Computed values

crystal & space group & theory & result \\
\hline
Pd14AuSn & Amm2 & r²SCAN & ΔE$_{hull}$ 40 meV per atom; atomization energy per atom 4.12 eV atom⁻¹; N(E$_F$) 1.19 per eV per atom; band value of the electronic specific heat coefficient 44.8 mJ/(mol K²); theoretical density 12.17 g/cm^3; formation energy with SOC -0.112 eV atom⁻¹ \\
rhombohedral AlCr$_2$MnSe$_6$ & R3, no. 146 & r²SCAN & heat capacity at constant volume (50 K) 67 J/(mol K); heat capacity at constant volume (100 K) 155 J/(mol K); heat capacity at constant volume (200 K) 218 J/(mol K); heat capacity at constant volume (298 K) 234 J/(mol K); heat capacity at constant volume (600 K) 246 J/(mol K); heat capacity at constant volume (1000 K) 248 J/(mol K) \\
tetragonal HfRu$_5$Ta$_4$ & P4/mmm, no. 123 & r²SCAN & ΔE$_{hull}$ 75 meV per atom; atomization energy per atom 7.41 eV atom⁻¹; N(E$_F$) 0.68 per eV per atom; band value of the electronic specific heat coefficient 16.0 mJ/(mol K²); theoretical density 14.65 g/cm^3; formation energy with SOC -0.451 eV atom⁻¹ \\
Cu5GaAl2 & I4/mmm & r²SCAN & ΔE$_{hull}$ 41 meV per atom; atomization energy per atom 3.85 eV atom⁻¹; N(E$_F$) 0.21 per eV per atom; band value of the electronic specific heat coefficient 3.92 mJ/(mol K²); theoretical density 7.33 g/cm^3 \\